Computed values

| crystal | space group | case | method | remark | result |
|---|---|---|---|---|---|
| LuCuAs2 | P4/nmm | (001) surface plane, terminated by half a layer of As, with Lu beneath | r2SCAN | - | γ_surf 0.99 J/m² |
| PbCdMnCl6 | P-31c | - | r2SCAN+U+rVV10 | - | mean Bader charge on lead atoms 1.38 e; mean Bader charge on cadmium atoms 1.23 e; mean Bader charge on manganese atoms 1.47 e; mean Bader charge on chlorine atoms -0.68 e |
| BeZnSi2As4 | I-4 | - | r2SCAN | signs depend on the cell's orientation | ionic contribution to the electro-optic coefficient r63 -0.39 pm/V; ionic contribution to the electro-optic coefficient r41 -0.40 pm/V; ionic contribution to the electro-optic coefficient r51 -0.02 pm/V; ionic contribution to the electro-optic coefficient r13 -0.06 pm/V |
| SnGe4C | I-4m2 | (100) surface plane, 7.6 Å thick hydrogen-passivated film | HSE06 | - | surface IP 4.03 eV |
| Li2MgCdHfO5 | C2 | gap: HSE06, wavelength: 589, thickness: 500 | r2SCAN | - | calculated E_P at the smallest direct gap 0.50 eV |
| rubidium germanium trichloride | P2_1/m | - | r2SCAN+rVV10 | - | E_hull 0.0 meV per atom; cohesive energy per atom 3.33 eV atom⁻¹; density ρ 2.97 g/cm3 |
| TaVO5 | P21/c | electrons | r2SCAN+SOC | - | maximum power factor per unit relaxation time (PF/τ) at room temperature 5.1 ×10¹⁰ W/(m K² s); maximum power factor per unit relaxation time (PF/τ) at 600 K 11 ×10¹⁰ W/(m K² s); maximum power factor per unit relaxation time (PF/τ) at 900 K 15 ×10¹⁰ W/(m K² s) |
| YAgF4 | I4_1md | - | r2SCAN | - | E_hull 135 meV per atom; cohesive energy per atom 5.00 eV atom⁻¹; density ρ 4.43 g/cm3 |
| Gd2NiO4 | I4/mmm | - | r2SCAN+U | - | E_form -2.93 eV atom⁻¹ |
| Ta2Co | I4/mcm | Vac_Ta⁰, Ta-rich conditions | r2SCAN | - | defect formation energy (no ionic relaxation) 4.20 eV |
| CaFe2O(BO3)2 | R32 | - | r2SCAN+U and HSE06 | signs depend on the cell's orientation | piezoelectric polarisation per unit strain, e11 -0.31 C/m²; piezoelectric polarisation per unit strain, e14 0.07 C/m² |
| Y5Pt2 | C2/c | - | r2SCAN | - | electronic DOS at the Fermi energy 1.08 per eV per atom |